{"compound": "C8H15FN6O4S", "space_group": "P-1", "method": "r2SCAN+rVV10", "energy above hull [meV/atom]": 152, "cohesive energy [eV/atom]": 4.48, "density [g/cm³]": 1.60}
{"compound": "Mg2CdI6", "space_group": "C2/m", "system": "at a pressure of 2 GPa", "method": "LDA", "volume [Å³/atom]": 30.5}
{"compound": "Li8Ag31AuF40", "space_group": "P1", "method": "HSE06", "calculated band gap [eV]": 1.57}
{"compound": "GaAl3P2As2", "space_group": "Amm2", "method": "GFN1-xTB (tight binding)", "volume [Å³/atom]": 21.8}
{"compound": "RbPbRhF6", "space_group": "Imma", "method": "r²SCAN", "mean electron effective mass [m_e]": 2.40}
{"compound": "PuIr6Si4", "space_group": "P-6m2", "method": "r²SCAN", "states at the Fermi level [per eV per atom]": 0.44}
{"compound": "Ba4Bi2O", "space_group": "I4mm", "method": "r2SCAN+rVV10 shifted to the HSE06 gap", "refractive index at 589 nm (across c)": 3.50, "refractive index at 589 nm (along c)": 3.98}
{"compound": "Fm-3m TiN(100) on P63/mmc K3Sb(10-10), fit 4", "method": "r2SCAN+rVV10", "remark": "this method failed a lab check: work of separation", "work of separation [J/m²]": 0.273}